First-principles data

r²SCAN+rVV10 predicts that orthorhombic LiGaTeS (space group I212121) has a ρ of 4.08 g/cm3, an energy relative to competing phases of 33 meV/atom and an E_coh per atom of 3.48 eV atom⁻¹.

DFT-HSE06 predicts that the C–vacancy complex (C_O–V_O) in monoclinic ZrO2 (space group P21/c) has a binding energy (> 0 is attractive) for Fermi energy at mid-gap of -0.06 eV, a binding energy (> 0 is attractive) for Fermi energy at the conduction band edge of 0.02 eV and a binding energy (> 0 is attractive) for neutral defects of 3.53 eV.

DFT-r2SCAN gives tetragonal Tl2MnSnSe4 (space group I-42m) a maximum local moment m_max of 4.33 μB, a μ0M of 0.00 T and an energy change from FM to the most stable non-FM ordering of -13 meV per magnetic atom.

MS0 predicts that CuSnO3 (space group Pmma) (remark: doubtful: so small a gap may close between the k-points) has a computed energy gap of 0.0 eV.